compound, space group, method, result
monoclinic MoTe2, C2/m, r2SCAN, unit cell volume (18 atoms) 502.9 Å³; volume per atom 27.94 Å³
ZnGeSb, P-3m1, LDA, unit cell volume 151.6 Å³; number of atoms in the cell 6; volume per atom 25.27 Å³
tetragonal Ba4BiAsO, I4mm, r2SCAN, unit cell volume 500.6 Å³; number of formula units Z 2
tetragonal Fe2CoPt2, I4mm, r2SCAN, unit cell volume 133.3 Å³; number of atoms in the cell 10
hexagonal NiIn2TiO6, P-6m2, LDA, unit cell volume 111.5 Å³; number of formula units Z 1
Ca2MoCu, Pmmn, r2SCAN, unit cell volume (Z = 12) 1294 Å³
monoclinic Ga2Te4S, C2/m, r2SCAN+D3(BJ), unit cell volume 415.3 Å³; number of atoms in the cell 14
orthorhombic YIO4, Cmcm, r2SCAN+rVV10, unit cell volume (Z = 4) 346.8 Å³
cubic Cu2MnIn, Fm-3m, B3LYP, unit cell volume (Z = 4) 255.8 Å³
orthorhombic La5PdGa2, Pbam, r2SCAN, unit cell volume (Z = 2) 479.0 Å³
orthorhombic Cs3Na3H4F2, Amm2, SevenNet-l3i5 (machine-learned potential), unit cell volume 557.8 Å³; number of formula units Z 2
tetragonal DyRu2Si2, I4/mmm, r2SCAN, unit cell volume 164.7 Å³; number of atoms in the cell 10
triclinic RbVMoCl6, P1, r2SCAN+U+rVV10, unit cell volume 255.4 Å³; number of atoms in the cell 9
Sn3Br2I4, P-3m1, rev-vdW-DF2, unit cell volume (9 atoms) 348.6 Å³
tetragonal Rb2KMnF5, P4/mbm, PBE+U, unit cell volume (Z = 2) 372.2 Å³
LiMnRuBr6, R3, r2SCAN+U+rVV10, "unit cell volume (hexagonal axes, 27 atoms) 680.9 Å³"
rhombohedral Ag2PbSe2O8, R-3m, r2SCAN-L, unit cell volume (hexagonal axes) 547.6 Å³; number of atoms in the cell 39
cubic ScCu4Au, F-43m, r2SCAN, unit cell volume 331.0 Å³; number of atoms in the cell 24
monoclinic In4NSb2As, Pm, HSEsol, unit cell volume (8 atoms) 211.7 Å³
orthorhombic RbKPdP2, Cmcm, r2SCAN, unit cell volume (20 atoms) 542.2 Å³
tetragonal LaNi2Sn2, I4/mmm, rVV10, unit cell volume 216.7 Å³; number of formula units Z 2; volume per atom 21.67 Å³
tetragonal VRe2, I4/mmm, PBE, unit cell volume 85.98 Å³; number of formula units Z 2; volume per atom 14.33 Å³
L1₁-ordered PtCu, -, EAM (force field), "unit cell volume (hexagonal axes, 6 atoms) 76.86 Å³; volume per atom 12.81 Å³"
trigonal CaMg2Sb2, P-3m1, PET-OMAD-S+D3(BJ) (machine-learned potential), unit cell volume 131.6 Å³; number of formula units Z 1